DFT results

Crystal; Space group; System; Functional; Remark; Result
Cu7Mn11O24; P1; -; r2SCAN+U; -; volume 10.4 Å³ per atom
fcc ScH3; -; electrons as charge carriers; HSE06 + spin-orbit coupling; -; "highest power factor over relaxation time (300 K) 1.8 ×10¹⁰ W/(m K² s); highest power factor over relaxation time (600 K) 6.7 ×10¹⁰ W/(m K² s); highest power factor over relaxation time (900 K) 14 ×10¹⁰ W/(m K² s)"
CsAgPdF6; P312; -; DFT (r2SCAN); -; "electron mass (in the ab plane) 7.6 m_e; electron mass (along c) 18 m_e"
CaS3; Aea2; -; vdW-DF3-opt2; -; lowest optical phonon at the zone centre (negative if imaginary) -49.55 cm⁻¹
AgAuO2; Pmna; -; DFT (r2SCAN); -; distance to the next valence band 0.64 eV
Ca8Ni2Ag; P-1; -; DFT (r2SCAN); -; "mean Bader charge (Ca) 0.99 e; mean Bader charge (Ni) -2.67 e; mean Bader charge (Ag) -2.60 e"
K2LiP; Cmcm; -; r2SCAN+rVV10; -; "quadrupole coupling size (Li) 0.484 MHz; highest NQR line (Li) 0.242 MHz; field gradient Vzz (P) 1.29 ×10²¹ V/m²; field gradient's asymmetry (P) 0.25"
InAl4Sb5; Imm2; -; r2SCAN+rVV10; -; "vibrational free energy (50 K) 33 meV/atom; vibrational free energy (100 K) 28 meV/atom; vibrational free energy (298 K) -24 meV/atom; vibrational free energy (600 K) -161 meV/atom; vibrational free energy (1000 K) -402 meV/atom"
La3Au3Bi4; I-43d; -; r2SCAN+rVV10; -; "energy above hull 0.0 meV/atom; cohesive energy 4.38 eV/atom; density 11.1 g/cm³; formation energy with spin-orbit coupling -0.929 eV/atom"
CaRuGa2; Pnma; -; DFT (r2SCAN); -; "colour CIELAB (L*) 72; colour CIELAB (a*) 1; colour CIELAB (b*) 0.00; colour CIELAB (C*) 1"
La4NiRu2; Fdd2; -; DFT (r2SCAN); -; states at the Fermi level 0.67 per eV per atom
Ba3CaBi2O9; P-3m1; holes; r2SCAN + spin-orbit coupling; The undoped crystal's own electrons and holes change the coefficient by 10 μV/K or more up to 10¹⁹ per cm³ at 600 K and up to 10²⁰ at 900 K, and the second set's often at heavier doping and lower temperature too. Those values, of which some even have their sign reversed, hang on the gap, and on giving electrons and holes the same relaxation time. r2SCAN usually makes a gap too narrow. HSE06 gives these bands a gap of 1.38 eV; "Seebeck coefficient at 600 K (doping 1e+18 per cm³) -95 μV/K; Seebeck coefficient at 600 K (doping 1e+19 per cm³) 570 μV/K; Seebeck coefficient at 600 K (doping 1e+20 per cm³) 414 μV/K; Seebeck coefficient at 600 K (doping 1e+21 per cm³) 218 μV/K"
C3H5ClCu2N4S; C2/c; -; r2SCAN+rVV10; -; formation energy -0.05 eV per atom
Ba2V2Te2O11; P21/m; -; DFT (r2SCAN); -; "mean Bader basin volume (Ba) 25.0 Å³; mean Bader basin volume (V) 7.7 Å³; mean Bader basin volume (Te) 17.0 Å³; mean Bader basin volume (O) 16.2 Å³"
SrSc4Pt5; P4/mmm; -; DFT (r2SCAN); -; "field gradient Vzz (Sr) -9.19 ×10²¹ V/m²; field gradient's asymmetry (Sr) 0.00; quadrupole coupling size (Sr) 67.8 MHz; highest NQR line (Sr) 11.3 MHz"
Ba2Ir2In3; C2/m; -; DFT (r2SCAN); -; "interband ε2 (0.5 eV) 51; interband ε2 (0.75 eV) 46; interband ε2 (1 eV) 36; interband ε2 (1.25 eV) 24; interband ε2 (1.5 eV) 16; interband ε2 (2 eV) 13"
TiV4Mo; P21/m; -; DFT (r2SCAN); -; states at the Fermi level 0.75 per eV per atom
Sr2CeS4; Pbam; -; r2SCAN+rVV10; -; "shear modulus 26.1 GPa; Young's modulus 67.5 GPa; Poisson ratio 0.29; density 3.95 g/cm³; hydrostatic bulk modulus 52.9 GPa; universal anisotropy index 0.25"
La5InS8; I-4; -; DFT (r2SCAN); signs depend on the cell's orientation; "piezoelectric stress coefficient (e14) -0.56 C/m²; piezoelectric stress coefficient (e15) -0.54 C/m²; piezoelectric stress coefficient (e31) -0.04 C/m²; piezoelectric stress coefficient (e36) -0.39 C/m²"
Be2Hg4TeSe5; Cm; -3% biaxial strain in the (001) plane; DFT-PBEsol; without LO-TO splitting; highest zone-center phonon 527 cm⁻¹
GeSe; R-3m; T/K = 300; r2SCAN+rVV10; -; "lattice thermal conductivity within one 100 nm grain (a) 5.7 W/(m K); lattice thermal conductivity within one 100 nm grain (b) 5.7 W/(m K); lattice thermal conductivity within one 100 nm grain (c) 0.50 W/(m K)"
Rb2CuVS4; Fddd; -; r2SCAN+rVV10; -; "gap slope with pressure 9.9 meV/GPa; theoretical gap slope with log volume -0.23 eV; theoretical least direct gap slope with log volume -0.32 eV; hydrostatic bulk modulus 22.9 GPa"
Tl3Sr2NpS6; C2/m; -; r2SCAN+rVV10; -; theoretical band gap 0.77 eV
Ag6InSb; Pmm2; -; DFT (r2SCAN); -; "interband ε2 (3 eV) 12; interband ε2 (5 eV) 4.0"
CsBiNb2O7; Pmc21; -; DFT (r2SCAN); -; "electronic permittivity 4.50; ionic permittivity 20.2; refractive index 2.12; birefringence 0.186; reflectance below the gap 0.129; electronic polarisability 22.1 Å³ per formula unit"
Cu2ZnSiSe2S2; C2; magnesium on the copper site, at the allowed chemical potentials that minimize its formation energy; r2SCAN with HSE06 band edges; -; formation energy with Fermi level in mid gap 1.10 eV
BaMo2O5(SeO3)2; Cmc21; electrons; HSE06 + spin-orbit coupling; -; "Seebeck coefficient at 300 K (doping 1e+18 per cm³) -625 μV/K; Seebeck coefficient at 300 K (doping 1e+19 per cm³) -427 μV/K; Seebeck coefficient at 300 K (doping 1e+20 per cm³) -234 μV/K; Seebeck coefficient at 300 K (doping 1e+21 per cm³) -67 μV/K"
CuP4S3Br; Cmce; -; r2SCAN+rVV10; -; distance to the next valence band 0.00 eV
orthorhombic barium germanate (001) covered by hexagonal rhenium(10-10), fit 2; -; -; r2SCAN+rVV10 with HSE06 band edges; this method failed a lab check: a barrier's change between two metals on one substrate; "electron barrier 0.106 eV; hole barrier 5.40 eV"
TbCuTe2; P3m1; -; r2SCAN+rVV10; -; "density 7.15 g/cm³; energy above competing phases 26 meV/atom"
LaZn5 on 3C-SiC(110); -; -; r2SCAN with HSE06 band edges; this method failed its lab check; "electron barrier 0.72 eV; hole barrier 1.51 eV"
TlSn2Br5; I4/mcm; -; DFT (r2SCAN); -; r2SCAN gap without the coupling 2.53 eV